When CdGaLiMgO4 in Pc, monoclinic is calculated with r²SCAN, the net magnetic moment is 0.00 μB/formula unit.